{"formula": "tetragonal calcium tungstate", "xc": "DFT-r2SCAN", "BTE-calculated LTC along the a axis at 300 K using r2SCAN [W/m-K]": 2.92, "b-axis κl at T = 300 K obtained by solving the BTE with the r²SCAN functional [W/m-K]": 2.92, "κph ∥ c (300 K, BTE, r2SCAN) [W/m-K]": 2.66, "mean free path above which phonons carry half of the heat at 300 K (Boltzmann transport, r²SCAN) [nm]": 11.4, "κL (avg., isotopically pure, 300 K, r2SCAN-BTE) [W/m-K]": 2.84, "fractional four-phonon contribution to the inverse lifetime of heat-carrying phonons at 300 K from Boltzmann transport theory at the r2SCAN level [%]": 5.1, "observed": "thermal conductivity = 4.6 W/(m K) (single crystal)"}
{"formula": "Zn₃TeSe₂", "sg": "Cc", "xc": "r²SCAN+rVV10", "BTE-calculated LTC along the a axis at 300 K using r2SCAN [W/m-K]": 11.70, "b-axis κl at T = 300 K obtained by solving the BTE with the r²SCAN functional [W/m-K]": 10.34, "κph ∥ c (300 K, BTE, r2SCAN) [W/m-K]": 11.75, "mean free path above which phonons carry half of the heat at 300 K (Boltzmann transport, r²SCAN) [nm]": 137.1, "κL (avg., isotopically pure, 300 K, r2SCAN-BTE) [W/m-K]": 11.60, "fractional four-phonon contribution to the inverse lifetime of heat-carrying phonons at 300 K from Boltzmann transport theory at the r2SCAN level [%]": 15.0}
{"formula": "tetragonal LaVO4", "sg": "I41/amd", "xc": "DFT-r2SCAN", "BTE-calculated LTC along the a axis at 300 K using r2SCAN [W/m-K]": 7.09, "b-axis κl at T = 300 K obtained by solving the BTE with the r²SCAN functional [W/m-K]": 7.09, "κph ∥ c (300 K, BTE, r2SCAN) [W/m-K]": 9.97, "mean free path above which phonons carry half of the heat at 300 K (Boltzmann transport, r²SCAN) [nm]": 38.2, "κL (avg., isotopically pure, 300 K, r2SCAN-BTE) [W/m-K]": 8.06, "fractional four-phonon contribution to the inverse lifetime of heat-carrying phonons at 300 K from Boltzmann transport theory at the r2SCAN level [%]": 7.9}
{"formula": "CsGaSe₃", "sg": "P2₁/c", "xc": "r²SCAN+rVV10", "BTE-calculated LTC along the a axis at 300 K using r2SCAN [W/m-K]": 0.33, "b-axis κl at T = 300 K obtained by solving the BTE with the r²SCAN functional [W/m-K]": 0.35, "κph ∥ c (300 K, BTE, r2SCAN) [W/m-K]": 0.47, "mean free path above which phonons carry half of the heat at 300 K (Boltzmann transport, r²SCAN) [nm]": 6.4, "κL (avg., isotopically pure, 300 K, r2SCAN-BTE) [W/m-K]": 0.38, "fractional four-phonon contribution to the inverse lifetime of heat-carrying phonons at 300 K from Boltzmann transport theory at the r2SCAN level [%]": 18.4}
{"formula": "K₄PbGe₃", "sg": "P4̄b2", "xc": "DFT-r2SCAN", "BTE-calculated LTC along the a axis at 300 K using r2SCAN [W/m-K]": 0.27, "b-axis κl at T = 300 K obtained by solving the BTE with the r²SCAN functional [W/m-K]": 0.27, "κph ∥ c (300 K, BTE, r2SCAN) [W/m-K]": 0.22, "mean free path above which phonons carry half of the heat at 300 K (Boltzmann transport, r²SCAN) [nm]": 11.4, "κL (avg., isotopically pure, 300 K, r2SCAN-BTE) [W/m-K]": 0.25, "fractional four-phonon contribution to the inverse lifetime of heat-carrying phonons at 300 K from Boltzmann transport theory at the r2SCAN level [%]": 10.9}
{"formula": "cadmium cyanamide", "sg": "R3̄m", "xc": "DFT-r2SCAN", "BTE-calculated LTC along the a axis at 300 K using r2SCAN [W/m-K]": 5.65, "b-axis κl at T = 300 K obtained by solving the BTE with the r²SCAN functional [W/m-K]": 5.65, "κph ∥ c (300 K, BTE, r2SCAN) [W/m-K]": 9.33, "mean free path above which phonons carry half of the heat at 300 K (Boltzmann transport, r²SCAN) [nm]": 32.0, "κL (avg., isotopically pure, 300 K, r2SCAN-BTE) [W/m-K]": 6.93, "fractional four-phonon contribution to the inverse lifetime of heat-carrying phonons at 300 K from Boltzmann transport theory at the r2SCAN level [%]": 22.4}
{"formula": "Sr₃Al₂P₄", "sg": "C2/c", "xc": "r²SCAN+rVV10", "BTE-calculated LTC along the a axis at 300 K using r2SCAN [W/m-K]": 2.98, "b-axis κl at T = 300 K obtained by solving the BTE with the r²SCAN functional [W/m-K]": 3.01, "κph ∥ c (300 K, BTE, r2SCAN) [W/m-K]": 2.42, "mean free path above which phonons carry half of the heat at 300 K (Boltzmann transport, r²SCAN) [nm]": 63.0, "κL (avg., isotopically pure, 300 K, r2SCAN-BTE) [W/m-K]": 2.81, "fractional four-phonon contribution to the inverse lifetime of heat-carrying phonons at 300 K from Boltzmann transport theory at the r2SCAN level [%]": 8.2}
{"formula": "Cu₂Al₂Se₃S", "sg": "C2", "xc": "DFT-r2SCAN", "BTE-calculated LTC along the a axis at 300 K using r2SCAN [W/m-K]": 5.91, "b-axis κl at T = 300 K obtained by solving the BTE with the r²SCAN functional [W/m-K]": 5.54, "κph ∥ c (300 K, BTE, r2SCAN) [W/m-K]": 5.66, "mean free path above which phonons carry half of the heat at 300 K (Boltzmann transport, r²SCAN) [nm]": 146.3, "κL (avg., isotopically pure, 300 K, r2SCAN-BTE) [W/m-K]": 5.79, "fractional four-phonon contribution to the inverse lifetime of heat-carrying phonons at 300 K from Boltzmann transport theory at the r2SCAN level [%]": 13.5}
{"formula": "Ti3Sn7O20", "sg": "Cmmm", "xc": "DFT-r2SCAN", "BTE-calculated LTC along the a axis at 300 K using r2SCAN [W/m-K]": 15.37, "b-axis κl at T = 300 K obtained by solving the BTE with the r²SCAN functional [W/m-K]": 14.57, "κph ∥ c (300 K, BTE, r2SCAN) [W/m-K]": 18.60, "mean free path above which phonons carry half of the heat at 300 K (Boltzmann transport, r²SCAN) [nm]": 58.1, "κL (avg., isotopically pure, 300 K, r2SCAN-BTE) [W/m-K]": 16.55, "fractional four-phonon contribution to the inverse lifetime of heat-carrying phonons at 300 K from Boltzmann transport theory at the r2SCAN level [%]": 4.1}
{"formula": "CsMgAlF₆", "sg": "Imma", "xc": "r²SCAN+rVV10", "BTE-calculated LTC along the a axis at 300 K using r2SCAN [W/m-K]": 3.08, "b-axis κl at T = 300 K obtained by solving the BTE with the r²SCAN functional [W/m-K]": 2.44, "κph ∥ c (300 K, BTE, r2SCAN) [W/m-K]": 2.07, "mean free path above which phonons carry half of the heat at 300 K (Boltzmann transport, r²SCAN) [nm]": 2.8, "κL (avg., isotopically pure, 300 K, r2SCAN-BTE) [W/m-K]": 2.54, "fractional four-phonon contribution to the inverse lifetime of heat-carrying phonons at 300 K from Boltzmann transport theory at the r2SCAN level [%]": 15.8}